Within r2SCAN, CLa3Sb [Cmmm] is found to have a conventional cell volume of 562.0 Å³ and a number of atoms in the cell of 20.